First-principles data

1. amorphous Zr₀.₅Bi₀.₄Nb₀.₁Ox: r2SCAN+rVV10 (remark: a learned potential made the glass) specific heat capacity in the harmonic approximation at 100 K 0.152 J/(g K), specific heat capacity in the harmonic approximation at 150 K 0.220 J/(g K), specific heat capacity in the harmonic approximation at 200 K 0.271 J/(g K), specific heat capacity in the harmonic approximation at 250 K 0.308 J/(g K), specific heat capacity in the harmonic approximation at 300 K 0.334 J/(g K), specific heat capacity in the harmonic approximation at 400 K 0.366 J/(g K)
2. PbZn3SSe3 [Pmm2]: DFT-r2SCAN calculated band-gap energy 0.98 eV